| Compound | Space group | Case | Method | Remark | Result |
|---|---|---|---|---|---|
| tetragonal SnMgSb2 | I-42d | - | derived from AMSET without the carriers' screening of phonons (r²SCAN's bands fitted to HSE06's, with spin-orbit coupling), and from the phonons' Boltzmann equation (r²SCAN+rVV10) | - | peak p-type ZT at 600 K with the lattice thermal conductivity scaled from 300 K 0.372 |
| CsLi2ScI6 | R-3 | - | HSE06 hybrid DFT | - | theoretical minimum direct band gap 3.56 eV; theoretical energy gap including spin-orbit interaction 3.12 eV; theoretical minimum vertical band gap in the presence of SOC 3.19 eV |
| monoclinic Li4SeO5 | C2/c | Fe at the Li position (Fe_Li), 8f (0.2, 0.34, 0.15) | HSE06 hybrid DFT | - | (+1/+2) double donor level above the valence band 1.69 eV; (+1/+2) double donor level below the conduction band 3.12 eV; (0/+1) donor level above the valence band 3.76 eV; (0/+1) donor level below the conduction band 1.04 eV; (-1/0) acceptor level above the valence band 3.86 eV; (-1/0) acceptor level below the conduction band 0.94 eV |
| monoclinic HfGaInZnN4 | Pm | - | GGA-PBEsol | - | softest optical mode frequency at q = 0 (negative if unstable) 90.37 cm^-1 |
| orthorhombic Zn2Ag10La | Fmmm | - | r2SCAN meta-GGA | - | mean La Bader volume 22.8 Å³; mean Ag Bader volume 18.9 Å³; mean Zn Bader volume 14.1 Å³ |
| HfIr4Zn2Ga | P4/mmm | - | r2SCAN meta-GGA | - | optical reflectivity R at 450 nm 51 %; optical reflectivity R at 550 nm 46 %; optical reflectivity R at 633 nm 44 %; optical reflectivity R at 650 nm 45 % |
| yaroshevskite (V4Cu9O18Cl2) | - | - | r2SCAN meta-GGA | - | electron effective mass m_n* (density of states) 4.6 m0; N_c at room temperature 2.4e+20 cm⁻³; gap to the next-higher conduction band in the same spin channel 0.16 eV; energy of the opposite-spin conduction band minimum above the CBM 0.08 eV; effective mass (holes) 6.2 m0; m*_DOS,h 5.0 m0 |
| pyrite-type MnTe2 | Pa-3 | - | HSE06, corrected for spin-orbit coupling | - | theoretical VBM–CBM gap 0.76 eV |
| orthorhombic Ga5Ru6Re | Cmmm | - | r2SCAN meta-GGA | - | crystal density 11.59 g/cm³; formation energy with respect to competing phases 24 meV atom⁻¹; atomisation energy per atom 5.24 eV atom⁻¹; D(E_F) 0.31 per eV per atom |
| (100)-oriented tetragonal GaIn2Te2Se surface | I4mm | film thickness 8.4 Å | HSE06 hybrid DFT | doubtful: it includes the strain energy of another functional's geometry | surface energy σ 0.10 J m-2 |
| tetragonal RuGdSi | P4/nmm | - | r2SCAN meta-GGA | - | unscreened free-electron (Drude) plasma energy 3.38 eV; lowest bare plasma energy over all polarisations 3.09 eV; lowest plasmon energy 16.96 eV; fraction of incident sunlight absorbed by an opaque specimen 51 %; visible light transmittance of a 10 nm film 30 %; spectral extent of optical hyperbolicity 0.00 eV |
| Cs2KMn2Br7 | I4/mmm | - | r²SCAN+U+rVV10 | - | average electron effective mass 0.43 m0 |
| TlSrPS4 | Pnma | - | r²SCAN+rVV10 | - | average electron effective mass 0.42 m0 |
| hexagonal Ti6SeO5 | P-62m | biaxially strained by -1% in the (10-10) plane | GGA-PBEsol | - | softest optical mode frequency at q = 0 (negative if unstable) 175.7 cm^-1 |
| orthorhombic CuBa2Ge3 | Fmmm | - | r2SCAN meta-GGA | - | d_NN(Cu–Ge) 2.42 Å; d_NN(Ba–Ge) 3.49 Å |
| AlB2-type lutetium diboride | - | - | r2SCAN meta-GGA | - | formation energy per atom -0.77 eV atom⁻¹ |